First-principles data

With r2SCAN, we obtain for monoclinic K2B2S7 (space group C2/c) a shear modulus of 10.6 GPa, a Young's modulus of 27.1 GPa, a Poisson ratio of 0.28, a density of 2.13 g/cm³, a hydrostatic bulk modulus of 17.6 GPa and a universal anisotropy index of 2.5.

With r2SCAN, we obtain for orthorhombic Sc2HfS5 (space group Cmcm) a mean Bader basin volume (Sc) of 10.2 Å³, a mean Bader basin volume (Hf) of 12.7 Å³ and a mean Bader basin volume (S) of 30.6 Å³.

With r2SCAN, we obtain for orthorhombic CePt (space group Cmcm) a site moments (Ce) of 0.94 μB.

With r2SCAN+U, we obtain for cubic PbMnF6 (space group Fm-3m) an energy above hull of 43 meV/atom, a density of 4.12 g/cm³ and a formation energy with spin-orbit coupling of -2.519 eV/atom.

Calculations on rhombohedral Mg2CoZn3 (space group R-3m) with r2SCAN yield a density of 5.55 g/cm³, an energy above competing phases of -2 meV/atom, a cohesive energy of 2.22 eV/atom and a states at Fermi level of 0.36 per eV per atom.

Calculations on NiSe2O7 (space group P21) with r2SCAN+U+rVV10 yield a calculated least direct gap of 3.36 eV and a calculated band gap with spin-orbit coupling of 3.27 eV.

Calculations on tetragonal GdYCu2O2S2 (space group P4mm) with HSE06 yield a calculated least direct gap of 2.74 eV.

With r2SCAN+rVV10 with HSE06 band edges, we obtain for P63/mmc Zr(10-10) on P42/mnm ZnSb2O6(101) (remark: this method failed a lab check: a barrier's change between two metals on one substrate) an electron barrier of -0.49 eV and a hole barrier of 3.30 eV.

With r2SCAN+rVV10, we obtain for monoclinic C3H9ClOPdS (space group P2_1/c) an electron mass (at 2° from [101]) of 5.7 m_e, an electron mass (along b) of 12 m_e and an electron mass (at 13° from [10−1]) of 15 m_e.

With r2SCAN, we obtain for cubic LaAg4Zn (space group F-43m) a volume of 20.4 Å³ per atom.

Calculations on BiInO3 (space group R3c) with r2SCAN shifted to the HSE06 gap yield a refractive index at 589 nm (across c) of 2.36 and a refractive index at 589 nm (along c) of 2.29.

With r2SCAN, we obtain for tetragonal Ti2Ni2GaSb (space group I-42d) (T = 300 K) a lattice thermal conductivity (a) of 14 W/(m K), a lattice thermal conductivity (b) of 14 W/(m K) and a lattice thermal conductivity (c) of 12 W/(m K).